Calculated properties

CdTcO4Cl (C2/m)
functional: DFT-r2SCAN
number of electrons in occupied 3p states per Cl atom: 5.6
normalized first moment of the occupied Cl 3p projected density of states about the VBM: -0.84 eV

LiSmS2 (R-3m)
functional: DFT-r2SCAN
principal EFG component Vzz at the Li site: 0.027 ×10²¹ V/m²
quadrupole asymmetry parameter for lithium: 0.00
absolute value of the nuclear quadrupole coupling constant of lithium: 0.026 MHz
highest-frequency Li NQR line: 0.013 MHz
principal EFG component Vzz at the S site: -0.33 ×10²¹ V/m²
quadrupole asymmetry parameter for sulfur: 0.00

BaMgAlSn₂ (I-4m2), +2.25% shear, axes [001] and [100]
functional: DFT-r2SCAN
lowest optical-branch frequency at the BZ center (negative for an imaginary mode): 45.24 cm-1

TiIrRhPb (I-4m2)
functional: DFT (LDA)
cell volume per atom: 15.6 A^3/atom

RbO₃(10-1) (P2₁/c), terminated by O over Rb
functional: DFT-r2SCAN
occupied surface-state energy referenced to the valence band top: 0.13 eV
direction-averaged surface stress (tensile positive): 0.1 N/m

GaGe₂As (R3m)
functional: DFT-HSE06
calculated smallest direct gap: 0.94 eV

K₂PtCl₆(100) (Fm-3m) on BeSiN₂(010) (Pna2₁)
functional: r2SCAN+rVV10 with HSE06 band edges
valence band offset ΔEv (positive if lower in BeSiN₂): -0.618 eV
conduction band offset ΔEc (positive if lower in BeSiN₂): -4.20 eV

CsErS2 (R-3m)
functional: r2SCAN+rVV10
average QTAIM atomic volume of Cs: 34.3 Å³
average QTAIM atomic volume of Er: 15.0 Å³
average QTAIM atomic volume of S: 31.2 Å³

Sc₃Au₄Ga₄ (Immm)
functional: DFT-r2SCAN
σ_abs/V for a small spherical nanoparticle in water at λ = 400–700 nm: 15 μm²/μm³
σ_abs/V for a small spherical nanoparticle in water at λ = 700–1350 nm: 5.7 μm²/μm³

rutile-type MnF₂
functional: B3LYP
calculated smallest direct gap: 4.94 eV
experiment: band gap = 9.0 eV (rutile)

Ca₄Mg₅V₆O₂₄ (I4₁22)
functional: DFT-HSE06
calculated band-gap energy: 4.89 eV

K₂TlVCl₆ (P-1)
functional: r2SCAN+U+rVV10
average QTAIM charge of K: 0.88 e
average QTAIM charge of Tl: 0.75 e
average QTAIM charge of V: 1.79 e
average QTAIM charge of Cl: -0.72 e

InAl₆P₇ (I-4m2), substitutional C on the P site (C_P) (site 1 of 4), 1 in every 14 substituted
functional: DFT-r2SCAN
cell length a: 3.863 Å
lattice constant c: 38.35 Å
mean distance between the dopant and its 4 nearest neighbours: 2.007 Å
volumetric strain based on volume per atom: -3.693 %

HoPtGe (Pnma)
functional: DFT-r2SCAN
σ_abs/V for a small spherical nanoparticle in water at λ = 400–700 nm: 16 μm²/μm³
σ_abs/V for a small spherical nanoparticle in water at λ = 700–1350 nm: 7.8 μm²/μm³

SrMgF4 (P21), on the r2SCAN structure
functional: DD-r2SCANH with spin-orbit coupling
calculated smallest direct gap: 12.75 eV

Pt5AlGe (P4/mmm)
functional: DFT-PBEsol
mean density of states in a window of roughly ±0.2 eV centred on EF: 0.460 states/eV per atom
VRH shear modulus G: 88.75 GPa
modulus of elasticity (Hill average): 235.6 GPa
c11: 319.2 GPa
c12: 199.4 GPa
c13: 175.8 GPa

Nb2Pb (I4/mmm)
functional: PET-MAD-S 1.6 (machine-learned potential)
remark: without LO-TO splitting
ω_max(Γ): 185 cm-1

Rb₂Li₂TeSe (Imma)
functional: DFT-HSE06
mean interatomic distance between selenium and its 4 nearest neighbouring atoms: 2.664 Å

PtSb(10-11) (P6₃/mmc)/CaCl₂(100) (Pnnm) interface
functional: r2SCAN+rVV10 with HSE06 band edges
remark: this method failed a lab check: a barrier's change between two metals on one substrate
Schottky barrier Φn: 3.53 eV
Schottky barrier Φp: 3.51 eV

V3N2 (R-3c)
functional: PBEsol+DMFT
largest screened d-shell local moment in the paramagnetic phase: 0.175 μ_B
largest instantaneous d-shell magnetic moment: 1.778 μ_B

GeTe (Cmcm), (010) surface
functional: r2SCAN+D4
vacuum work function: 4.52 eV
experiment: GeTe (R3m): work function = 4.8 eV (2e+20 carriers per cm³, p-type, from Al-Al2O3-GeTe junction, tunnelling)

MgTi4S8 (C2/m)
functional: DFT-r2SCAN
ħω_p (intraband, unscreened): 2.76 eV
smallest principal value of unscreened ħω_p: 0.87 eV
position of the lowest plasmon resonance: 0.92 eV
optical transparency window width ΔE above the plasmon: 0.05 eV
solar absorptance of an opaque sample: 66 %
T_vis of a 10 nm film: 55 %

Ni₅Pt₇ (Cmmm)
functional: DFT-r2SCAN
(ρλ)_max (worst transport axis): 12.6 ×10⁻¹⁶ Ω m²
degree of transport spin polarisation: 33 %

Nb₃B₄ (Immm), biaxially strained by -1.6% in the (100) plane
functional: MACE-MPA-0 (machine-learned potential)
lowest optical-branch frequency at the BZ center (negative for an imaginary mode): 196.8 cm-1

ZrPN₃ (C2/c)
functional: DFT-r2SCAN
remark: without LO-TO splitting
ω_max(Γ): 1093 cm-1

Mg₂Ni₂Ga₃ (C2/m)
functional: DFT-r2SCAN
CIELAB lightness: 79
redness (a*): 0.00
CIELAB b*: 5
C* (CIELAB color): 5

BiRu₂O₅ (P2₁)
functional: r2SCAN+rVV10
cell volume per atom: 12.4 A^3/atom

WMo3 (Immm)
functional: PET-OMAD-S (machine-learned potential)
ω_max(Γ) of the simulation cell: 255.4 cm-1

Rh₂AgZn₃ (Cmmm)
functional: DFT-r2SCAN
Drude plasma frequency: 4.76 eV
Fermi-surface rms average of vF: 9.15 ×10⁵ m/s
interconnect figure of merit ρλ: 20.2 ×10⁻¹⁶ Ω m²
smallest principal plasma frequency: 4.47 eV
highest plasma frequency ωp in any direction: 4.96 eV
product of resistivity and electron mean free path along the most favourable axis: 17.9 ×10⁻¹⁶ Ω m²

Rb₃Y₃TiS₈ (R-3m)
functional: r2SCAN+rVV10
cell volume per atom: 27.3 A^3/atom

SrPdZn (P6₃/mmc)
functional: DFT-r2SCAN
interband imaginary permittivity ε″ at 0.5 eV: 42
interband imaginary permittivity ε″ at 0.75 eV: 19
interband imaginary permittivity ε″ at 1 eV: 8.0
interband imaginary permittivity ε″ at 1.25 eV: 12
interband imaginary permittivity ε″ at 1.5 eV: 16
interband imaginary permittivity ε″ at 2 eV: 11

Y₃Cu₂Ga (P4/mmm)
functional: DFT-r2SCAN
intensity reflection coefficient at 450 nm: 42 %
intensity reflection coefficient at 550 nm: 51 %
intensity reflection coefficient at 633 nm: 51 %
intensity reflection coefficient at 650 nm: 52 %